{"compound": "SrSn3Se4", "space_group": "Pm", "method": "the Wannier-Mott model (on r2SCAN's masses and permittivity)", "remark": "by the Wannier-Mott model", "computed binding energy of the exciton associated with the optical gap [eV]": 0.01}